DFT results

calcite-type vanadium borate (R-3c, rhombohedral) / r2SCAN+rVV10 / cell volume (hexagonal axes) 266.4 Å³ / number of atoms in the cell 30
2H-zinc sulfide / PET-OMAD-S (machine-learned potential) / cell volume (Z = 2) 76.91 Å³ / volume per atom 19.23 Å³
Ga2Sb4N3As3 (Pmm2) / optB88-vdW / unit-cell volume 248.4 Å³ / number of formula units Z 1
CaZr(BO3)2 (R-3) / r²SCAN / volume of the conventional unit cell (hexagonal axes) 340.5 Å³ / number of atoms in the cell 30